Calculated properties

Q: What does PET-MAD-S 1.6 (machine-learned potential) give for Al5Sb2PAs2 in Cm?
A: The volume of the unit cell is 995.2 Å³ and the number of formula units Z is 4.

Q: What does LDA give for Y2HfGa5 in I4mm?
A: The volume of the unit cell is 299.5 Å³, the number of formula units Z is 2 and the volume per atom is 18.72 Å³.